formula, space group, theory, result
Sc3MgZn8, P3m1, r2SCAN, mean Bader effective charge QB of Sc 1.45 e; mean Bader effective charge QB of Mg 1.53 e; mean Bader effective charge QB of Zn -0.73 e
PuNi3-type Ni₃Pr, -, r2SCAN, mean Bader effective charge QB of Pr 1.32 e; mean Bader effective charge QB of Ni -0.44 e